Calculated properties

Task: estimate the r2SCAN+rVV10 shifted to the HSE06 gap result for Cu2MoTe4 (I-42m, tetragonal).
Answer: calculated absorption edge offset above E_g 0.24 eV, direct absorption edge (α = 10 μm⁻¹) 1.57 eV, absorption coefficient at 589 nm from direct transitions 46 per μm and maximum theoretical PV efficiency for a 0.5-micrometer-thick absorber (direct absorption only) 21.2 %

Q: What does r2SCAN+rVV10 shifted to the HSE06 gap give for InRuI6 (C2, monoclinic)?
A: The calculated absorption edge offset above E_g is 0.03 eV, the direct absorption edge (α = 10 μm⁻¹) is 1.48 eV, the absorption coefficient at 589 nm from direct transitions is 8.3 per μm and the maximum theoretical PV efficiency for a 0.5-micrometer-thick absorber (direct absorption only) is 32.2 %.

Q: What does r2SCAN+rVV10 shifted to the HSE06 gap give for Ga3Te3I (Pnma)?
A: The calculated absorption edge offset above E_g is 0.36 eV, the direct absorption edge (α = 10 μm⁻¹) is 3.04 eV, the absorption coefficient at 589 nm from direct transitions is 0.00 per μm and the maximum theoretical PV efficiency for a 0.5-micrometer-thick absorber (direct absorption only) is 13.4 %.

Task: estimate the r2SCAN+rVV10 shifted to the HSE06 gap result for RbBiS2 (R3m, rhombohedral).
Answer: calculated absorption edge offset above E_g 0.67 eV, direct absorption edge (α = 10 μm⁻¹) 2.96 eV, absorption coefficient at 589 nm from direct transitions 0.00 per μm and maximum theoretical PV efficiency for a 0.5-micrometer-thick absorber (direct absorption only) 8.2 %

Q: What does r2SCAN+rVV10 shifted to the HSE06 gap give for CoPt3O8 (R-3m)?
A: The calculated absorption edge offset above E_g is 0.00 eV, the direct absorption edge (α = 10 μm⁻¹) is 2.17 eV, the absorption coefficient at 589 nm from direct transitions is 0.00 per μm and the maximum theoretical PV efficiency for a 0.5-micrometer-thick absorber (direct absorption only) is 19.5 %.

Q: What does r2SCAN+rVV10 shifted to the HSE06 gap give for Rb2CdPH (P21/m)?
A: The calculated absorption edge offset above E_g is 0.20 eV, the direct absorption edge (α = 10 μm⁻¹) is 2.69 eV, the absorption coefficient at 589 nm from direct transitions is 0.00 per μm and the maximum theoretical PV efficiency for a 0.5-micrometer-thick absorber (direct absorption only) is 10.9 %.

Task: estimate the r2SCAN+rVV10 shifted to the HSE06 gap result for Ba5In2P6 (Pbam).
Answer: calculated absorption edge offset above E_g 0.70 eV, direct absorption edge (α = 10 μm⁻¹) 1.87 eV, absorption coefficient at 589 nm from direct transitions 19 per μm and maximum theoretical PV efficiency for a 0.5-micrometer-thick absorber (direct absorption only) 15.8 %

Task: estimate the r2SCAN shifted to the HSE06 gap result for Hf2CoIrSb2 (Pm, monoclinic).
Answer: calculated absorption edge offset above E_g 0.72 eV, direct absorption edge (α = 10 μm⁻¹) 2.31 eV, absorption coefficient at 589 nm from direct transitions 1.6 per μm and maximum theoretical PV efficiency for a 0.5-micrometer-thick absorber (direct absorption only) 14.8 %

Task: estimate the r2SCAN shifted to the HSE06 gap result for Li2AcPO (Cmcm, orthorhombic).
Answer: calculated absorption edge offset above E_g 0.47 eV, direct absorption edge (α = 10 μm⁻¹) 3.04 eV, absorption coefficient at 589 nm from direct transitions 2.6 per μm and maximum theoretical PV efficiency for a 0.5-micrometer-thick absorber (direct absorption only) 18.7 %

Q: What does r2SCAN shifted to the HSE06 gap give for Ca2AlOsO6 (P21/c)?
A: The calculated absorption edge offset above E_g is 0.51 eV, the direct absorption edge (α = 10 μm⁻¹) is 2.82 eV, the absorption coefficient at 589 nm from direct transitions is 0.00 per μm and the maximum theoretical PV efficiency for a 0.5-micrometer-thick absorber (direct absorption only) is 8.2 %.

Q: What does r2SCAN shifted to the HSE06 gap give for Ti3Ni4Bi4 (I-42m)?
A: The calculated absorption edge offset above E_g is 0.54 eV, the direct absorption edge (α = 10 μm⁻¹) is 1.44 eV, the absorption coefficient at 589 nm from direct transitions is 74 per μm and the maximum theoretical PV efficiency for a 0.5-micrometer-thick absorber (direct absorption only) is 13.9 %.

Task: estimate the r2SCAN shifted to the HSE06 gap result for Cu2(SO4)3 (R-3, rhombohedral).
Answer: calculated absorption edge offset above E_g 0.10 eV, direct absorption edge (α = 10 μm⁻¹) 1.78 eV, absorption coefficient at 589 nm from direct transitions 41 per μm and maximum theoretical PV efficiency for a 0.5-micrometer-thick absorber (direct absorption only) 26.6 %

Task: estimate the r2SCAN+U shifted to the HSE06 gap result for Fe2OF3 (Amm2).
Answer: calculated absorption edge offset above E_g 1.88 eV, direct absorption edge (α = 10 μm⁻¹) 3.33 eV, absorption coefficient at 589 nm from direct transitions 0.00 per μm and maximum theoretical PV efficiency for a 0.5-micrometer-thick absorber (direct absorption only) 0.9 %

Q: What does r2SCAN+rVV10 shifted to the HSE06 gap give for NpHBr5 (C2/c, monoclinic)?
A: The calculated absorption edge offset above E_g is 0.24 eV, the direct absorption edge (α = 10 μm⁻¹) is 3.52 eV, the absorption coefficient at 589 nm from direct transitions is 0.00 per μm and the maximum theoretical PV efficiency for a 0.5-micrometer-thick absorber (direct absorption only) is 7.6 %.

Q: What does r2SCAN+rVV10 shifted to the HSE06 gap give for Na3Ba2EuBiSb2 (Amm2, orthorhombic)?
A: The calculated absorption edge offset above E_g is 0.00 eV, the direct absorption edge (α = 10 μm⁻¹) is 2.66 eV, the absorption coefficient at 589 nm from direct transitions is 4.5 per μm and the maximum theoretical PV efficiency for a 0.5-micrometer-thick absorber (direct absorption only) is 31.7 %.

Task: estimate the r2SCAN+rVV10 shifted to the HSE06 gap result for K3Y3TiS8 (R-3m, rhombohedral).
Answer: calculated absorption edge offset above E_g 0.10 eV, direct absorption edge (α = 10 μm⁻¹) 2.70 eV, absorption coefficient at 589 nm from direct transitions 0.00 per μm and maximum theoretical PV efficiency for a 0.5-micrometer-thick absorber (direct absorption only) 14.8 %